Simulation summary

Q: What does r2SCAN+rVV10 give for Li2CrTcO4 (No. 8)?
A: The unit cell volume (32 atoms) is 283.5 Å³.

Task: estimate the PET-OMat-S (machine-learned potential) result for TiTaCo6 (No. 123).
Answer: unit cell volume 93.77 Å³ and number of formula units Z 1

Task: estimate the GFN1-xTB (tight binding) result for SnSi3 (P-4m2).
Answer: unit cell volume 96.44 Å³, number of atoms in the cell 4 and volume per atom 24.11 Å³

Task: estimate the PBEsol result for TaMoMnGe (F-43m).
Answer: unit cell volume (16 atoms) 230.3 Å³

Q: What does SevenNet-l3i5 (machine-learned potential) give for Ru6CoCu (Pm-3)?
A: The unit cell volume is 107.5 Å³ and the number of formula units Z is 1.

Task: estimate the PET-OMat-S (machine-learned potential) result for L1₂-ordered Pt3Ag.
Answer: unit cell volume (Z = 1) 63.92 Å³ and volume per atom 15.98 Å³

Task: estimate the r2SCAN+rVV10 result for CsAgBe2Cl6 (No. 15).
Answer: unit cell volume 1094 Å³ and number of atoms in the cell 40

Q: What does HSE06 give for Ce2NBi (No. 129)?
A: The unit cell volume (8 atoms) is 207.1 Å³.